Crystal; Symmetry; System; Method; Result
Ba3Pt2Sn4; No. 12; -; DFT (r2SCAN); "wavelength (dip in reflectance) 500 nm; reflectance (dip in reflectance) 37 %"
(H3O)NO3·2H2O; No. 19; -; r2SCAN+rVV10; "electrons per atom (filled shells, N 2p) 1.8; band centre from the valence band top (filled shells, N 2p) -7.46 eV; electrons per atom (filled shells, H 1s) 0.4; band centre from the valence band top (filled shells, H 1s) -7.22 eV; electrons per atom (filled shells, O 2p) 4.7; band centre from the valence band top (filled shells, O 2p) -3.59 eV"
CsYCdCl6; No. 149; cell parameters taken from CsYCdBr6; DFT (r2SCAN); "mean distance to the nearest neighbour 2.812 Å; mean distance from the Cl site to its 2 nearest neighbours 2.692 Å"
Cr9Si2O15(CH3)2(BO3); No. 143; -; r2SCAN+U+rVV10; volume 11.4 Å³ per atom